DFT results

| Compound | Space group | Functional | Result |
|---|---|---|---|
| Fe₂OCl₄ | Cmc2₁ | r²SCAN+U+rVV10 | cell volume (28 atoms) 607.3 Å³ |
| Ga₂AlPTe₃ | Cm | PET-OMat-S (machine-learned potential) | conventional cell volume (Z = 2) 400.1 Å³ |
| Ca₂CoNiGe₄ | P2₁/m | r2SCAN meta-GGA | unit cell volume 290.6 Å³; number of atoms in the cell 16 |
| LaFCl₂ | P6₃/mmc | HSE06+D3 | conventional cell volume 195.5 Å³; number of formula units Z 2 |
| Ba₂HgAs₂ | Cmc2₁ | r2SCAN meta-GGA | conventional cell volume 657.3 Å³; number of atoms in the cell 20 |
| Pd₂NiSi | Cmcm | r2SCAN meta-GGA | unit cell volume 209.1 Å³; number of atoms in the cell 16 |
| wurtzite cadmium(II) selenide | P6₃mc | DFT (PBEsol) | cell volume V 112.9 Å³; number of atoms in the cell 4 |
| Y₆ZnAg | I4/mmm | HSE06 hybrid DFT | volume of the unit cell 465.1 Å³; number of atoms in the cell 16; volume per atom 29.07 Å³ |
| Sr₂Cu₃S₅ | Immm | r2SCAN meta-GGA | unit-cell volume 406.2 Å³; number of formula units Z 2 |
| breithauptite (NiSb) | P63/mmc | DFT (PBE) | unit cell volume 70.50 Å³; number of atoms in the cell 4; volume per atom 17.62 Å³ |
| Pd5Ag | Pmmn | r2SCAN meta-GGA | unit cell volume 183.6 Å³; number of formula units Z 2; volume per atom 15.30 Å³ |
| Ba₃LaZn₄ | P4/mmm | SevenNet-0 (machine-learned potential) | conventional cell volume (8 atoms) 258.8 Å³ |
| Bi₂Se₃ (bismuth triselenide) | P321 | vdW-DF3-opt2 | conventional cell volume 2117 Å³; number of atoms in the cell 70 |
| Tm₃Co₄Ni₃B₂ | R3m | DFT (PBE) | unit cell volume (hexagonal axes, Z = 3) 462.6 Å³; volume per atom 12.85 Å³ |
| PtB₃ | I4/mmm | DFT (PBE) | unit cell volume 164.6 Å³; number of formula units Z 4; volume per atom 10.29 Å³ |
| InAlAsSb | P3m1 | DFT-LDA | unit cell volume (4 atoms) 111.2 Å³ |
| FeCrWO₆ | P312 | r²SCANh | cell volume (9 atoms) 90.36 Å³ |
| ZrGe₂ (zirconium digermanide) | Cmcm | PET-MAD-S 1.6 (machine-learned potential) | unit cell volume (12 atoms) 220.1 Å³; volume per atom 18.34 Å³ |
| cementite-type Pd₃Si | - | HSE06 hybrid DFT | volume of the unit cell 231.4 Å³; number of formula units Z 4; volume per atom 14.46 Å³ |
| Ba₂OSe | Pnma | r²SCAN+rVV10 | unit cell volume 458.4 Å³; number of formula units Z 4 |
| K₄Cu₂PSb | Amm2 | PET-OMat-S (machine-learned potential) | conventional cell volume 482.5 Å³; number of formula units Z 2 |
| In₂AlGaB₂P₆ | P1 | r2SCAN meta-GGA | unit cell volume 223.3 Å³; number of formula units Z 1 |
| CsScTi2O6 | C2/m | r²SCAN+rVV10 | unit cell volume (40 atoms) 594.4 Å³; volume per atom 14.86 Å³ |
| Rb₂CuFeF₆ | I4/mmm | r²SCAN+U | conventional cell volume (20 atoms) 292.0 Å³ |
| C4H9NS3 | P212121 | r²SCAN+D4 | cell volume 819.7 Å³; number of atoms in the cell 68 |
| Mg₃Ru₂In₂ | R3̄m | r2SCAN meta-GGA | conventional cell volume (hexagonal axes) 378.2 Å³; number of atoms in the cell 21 |
| NaTaWN4 | Pm | r2SCAN meta-GGA | unit cell volume 187.9 Å³; number of atoms in the cell 14; volume per atom 13.42 Å³ |
| Tl₂Rh₂USe₆ | C2/m | r²SCAN+rVV10 | cell volume 558.1 Å³; number of formula units Z 2 |
| Hg₄STeSe₂ | Cm | SG4 | conventional cell volume 470.2 Å³; number of formula units Z 2 |
| In₄AsN₂P | Cm | N12 | unit cell volume 326.0 Å³; number of formula units Z 2 |
| CsNa₂PrSb₂O₆ | P3̄ | r²SCAN+rVV10 | conventional cell volume 235.2 Å³; number of atoms in the cell 12 |
| SrYAg₂ | P4/mmm | PET-OMAD-S (machine-learned potential) | unit-cell volume (Z = 1) 102.3 Å³ |